{"formula": "Ga₄As₃Sb", "sg": "R3m", "xc": "MACE-MPA-0 (machine-learned potential)", "remark": "without LO-TO splitting", "maximum zone-center phonon frequency (no LO-TO splitting) [cm-1]": 241}
{"formula": "Sc₅CoAg₄ (110)", "sg": "P4/mmm", "case": "4.6 Å thick film", "xc": "PBEsol+SOC", "DOS within ~0.2 eV of EF [states/eV per atom]": 1.042, "maximum site-projected spin moment [Bohr magnetons]": 0.001}
{"formula": "AuSn2Sb2", "sg": "Pbam", "xc": "r²SCAN+rVV10", "bandwidth of hyperbolic dispersion [eV]": 0.00, "average interband ε₂ between 800 and 2500 nm": 65}
{"formula": "AlAsTe", "sg": "Pca2₁", "case": "300 K", "xc": "r²SCAN", "frequency at which the normalised accumulated lattice thermal conductivity reaches 50% [cm-1]": 64, "frequency at which the normalised accumulated lattice thermal conductivity reaches 90% [cm-1]": 100}
{"formula": "Mg₂Bi₂O₇", "sg": "C2/m", "xc": "HSE06", "bulk modulus B0 [GPa]": 86}
{"formula": "hafnon (HfSiO₄)", "case": "silicon on the hafnium site neighboring silicon on the hafnium site", "xc": "HSE06", "remark": "Si_Hf–Si_Hf(+4) may not be converged", "(+3/+4) thermodynamic transition level above the valence band edge [eV]": 0.03, "(+3/+4) thermodynamic transition level below the conduction band edge [eV]": 7.21}
{"formula": "CaZnSnF₆", "sg": "P312", "xc": "r²SCAN", "in-plane (ab) hole effective mass [m0]": 1.4, "c-axis hole effective mass [m0]": 1.4}
{"formula": "Pd8SnBi2", "sg": "C2/m", "xc": "r²SCAN", "Bader partial charge averaged over Pd sites [e]": -0.25, "Bader partial charge averaged over Sn sites [e]": 0.84, "Bader partial charge averaged over Bi sites [e]": 0.56}
{"formula": "AuAg₄In (100)", "sg": "Cmmm", "case": "6.1 Å thick film", "xc": "PBEsol", "specific surface energy [J m-2]": 1.05}
{"formula": "Hf5Ti", "sg": "Imm2", "xc": "r²SCAN", "Ti local moment [Bohr magnetons]": 0.34}
{"formula": "amorphous 28.2Ta₂O₅–47.4SiO₂–24.4HfO₂ (mol%)", "xc": "r²SCAN+rVV10", "remark": "a learned potential made the glass; this method failed its lab check; its conductivities tend to be low", "Allen–Feldman κ at 100 K [W/m·K]": 0.325, "Allen–Feldman κ at 150 K [W/m·K]": 0.429, "Allen–Feldman κ at 200 K [W/m·K]": 0.503, "Allen–Feldman κ at 250 K [W/m·K]": 0.560, "Allen–Feldman κ at 400 K [W/m·K]": 0.664, "Allen–Feldman κ at 500 K [W/m·K]": 0.702}
{"formula": "Cs₂CoF₆", "sg": "Fm-3m", "xc": "r²SCAN+U", "Bader partial charge averaged over Cs sites [e]": 0.94, "Bader partial charge averaged over Co sites [e]": 1.99, "Bader partial charge averaged over F sites [e]": -0.65}